* RbCeHgTe3 in Cmcm: r²SCAN+rVV10 volume 36.5 Å³ per atom
* monoclinic ZrSe<sub>3</sub> in P2<sub>1</sub>/m, Se 3d5/2 core level: HSE06 binding energy from the valence band top 52.98 eV
* PbTe(100) (Fm-3m)/Ba<sub>2</sub>PCl(10-14) (R-3m) stack: r²SCAN+rVV10 work of separation 0.88 J/m², shortest distance across 2.80 Å, interface dipole 1.88 eV
* rhombohedral SrIr<sub>3</sub>Ge<sub>7</sub> in R-3c: r2SCAN states at the Fermi level 0.29 per eV per atom
* monoclinic VCo<sub>2</sub>Pt<sub>6</sub> in C2/m: r2SCAN sizes of spin moments (with spin-orbit coupling, V) 1.32 μB, sizes of spin moments (with spin-orbit coupling, Co) 2.10 μB, sizes of spin moments (with spin-orbit coupling, Pt) 0.16 μB, net spin moment (with spin-orbit coupling) 3.38 μB per formula unit
* rhombohedral Y<sub>2</sub>Pt<sub>6</sub>B in R-3m: r2SCAN mean Bader charge (Y) 1.86 e, mean Bader charge (Pt) -0.68 e, mean Bader charge (B) 0.38 e
* orthorhombic SnO in P2<sub>1</sub>2<sub>1</sub>2<sub>1</sub>: r2SCAN static dielectric constant 12.8; vs observed: SnO (tP4, P4/nmm): static permittivity = 9.72
* tetragonal WMo in P4/nmm: r2SCAN states at the Fermi level 0.49 per eV per atom